Calculations on tetragonal Rb4Pb9 (I4mm, no. 107) with DFT (r2SCAN) yield a cell volume V (26 atoms) of 1133 Å³.
Calculations on A15 Mo3Si with DFT (r2SCAN) yield a unit cell volume (8 atoms) of 116.6 Å³.
Calculations on rhombohedral Hg2Cd3O5 (R3m, no. 160) with DFT-PBEsol yield a unit cell volume (hexagonal axes, 30 atoms) of 505.9 Å³.
With DFT (LDA), we obtain for Pt2CuAl (Cmmm) a conventional cell volume (8 atoms) of 106.8 Å³ and a volume per atom of 13.35 Å³.
Calculations on hexagonal Mn4CuGaC2 (P-6m2, no. 187) with BEEF-vdW yield a unit cell volume of 89.28 Å³ and a number of formula units Z of 1.
With DFT (r2SCAN), we obtain for tetragonal Ti4TaCu3 (P4/mmm, no. 123) a conventional cell volume of 120.4 Å³, a number of atoms in the cell of 8 and a volume per atom of 15.05 Å³.
With DFT-PBEsol, we obtain for monoclinic TaNb3As2P2 (Cm, no. 8) a conventional cell volume of 261.2 Å³ and a number of formula units Z of 2.
With DFT (r2SCAN), we obtain for trigonal Nb5N6 (P3_112, no. 151) a volume of the conventional unit cell of 368.6 Å³ and a number of formula units Z of 3.
Calculations on monoclinic Hf3Te4 (C2/m, no. 12) with r2SCAN+rVV10 yield a cell volume V (14 atoms) of 367.5 Å³.
With SevenNet-0 (machine-learned potential), we obtain for monoclinic SrCaCuAl (Cm, no. 8) a unit cell volume (8 atoms) of 252.2 Å³ and a volume per atom of 31.53 Å³.
With DFT (r2SCAN), we obtain for triclinic Zr4Ru (P-1, no. 2) a volume of the unit cell of 103.5 Å³ and a number of atoms in the cell of 5.
Calculations on 1T-GeI2 with rev-vdW-DF2 yield a unit cell volume of 107.6 Å³ and a number of atoms in the cell of 3.
With MACE-MPA-0 (a learned potential that was trained on PBE), at its own relaxed structure and not DFT's, we obtain for trigonal Pt2Al3 (P-3m1, no. 164) a cell volume of 80.80 Å³, a number of atoms in the cell of 5 and a volume per atom of 16.16 Å³.
Calculations on rhombohedral Bi (R-3m, no. 166) with DFT-PBE yield a unit cell volume (hexagonal axes) of 221.2 Å³ and a number of atoms in the cell of 6.
Calculations on tetragonal Ba3Zr3O6N2 (P4/mmm, no. 123) with DFT (r2SCAN) yield a cell volume V of 225.8 Å³ and a number of formula units Z of 1.
Calculations on cubic Sr3AlO (Pm-3m, no. 221) with BLYP yield a unit-cell volume (5 atoms) of 144.9 Å³.
Calculations on tetragonal AlYPd2 (P4/mmm, no. 123) with PET-OMat-S (machine-learned potential) yield a conventional cell volume (Z = 1) of 71.49 Å³.
Calculations on Ag2MgGeTe4 (I-42m) with DFT (r2SCAN) yield a volume of the conventional unit cell of 512.0 Å³ and a number of atoms in the cell of 16.
With HSEsol, we obtain for triclinic Na20Ag4Ge7RuSe28 (P1, no. 1) a unit cell volume of 1508 Å³ and a number of formula units Z of 1.
Calculations on hexagonal InGe3N3 (P6_3/m, no. 176) with DFT (r2SCAN) yield a unit cell volume of 245.0 Å³ and a number of formula units Z of 2.
With hybrid DFT (HSE06), we obtain for hexagonal SrAg4Zn (P-6m2, no. 187) a volume of the unit cell (6 atoms) of 130.8 Å³.
With DFT-PBEsol, we obtain for monoclinic Na2I3Br (C2/m, no. 12) a volume of the conventional unit cell (12 atoms) of 463.9 Å³.
Calculations on cubic CsAu (Fm-3m, no. 225) with DFT (r2SCAN) yield a unit-cell volume of 384.7 Å³ and a number of formula units Z of 4.
Calculations on rhombohedral KRb3Se2Br6Cl6 (R3m, no. 160) with r2SCAN+D3(BJ) yield a volume of the unit cell (hexagonal axes, 54 atoms) of 1600 Å³.
With HSEsol, we obtain for SrPdZn (P-6m2) a cell volume (Z = 1) of 70.82 Å³.
With DFT (r2SCAN), we obtain for trigonal GaAlSb2 (P3m1, no. 156) a cell volume (4 atoms) of 116.9 Å³.
Calculations on tetragonal YTiPd6 (P4/mmm, no. 123) with DFT (r2SCAN) yield a conventional cell volume of 127.5 Å³ and a number of formula units Z of 1.
Calculations on orthorhombic HgCdSeTe (Pmm2, no. 25) with PET-MAD-S 1.6 (machine-learned potential) yield a volume of the unit cell of 129.1 Å³ and a number of formula units Z of 1.
With r2SCAN+rVV10, we obtain for Heusler ScAu2In a cell volume of 301.4 Å³ and a number of atoms in the cell of 16.
With DFT-PBE, we obtain for monoclinic CsTl4I5 (C2/m, no. 12) a volume of the unit cell of 960.8 Å³ and a number of formula units Z of 2.
Calculations on tetragonal ReAg8 (I4/mmm, no. 139) with DFT-PBEsol yield a cell volume of 295.8 Å³ and a number of atoms in the cell of 18.
Calculations on tetragonal Ca2MoO5 (I4mm, no. 107) with DFT-PBEsol yield a unit-cell volume of 279.3 Å³ and a number of atoms in the cell of 16.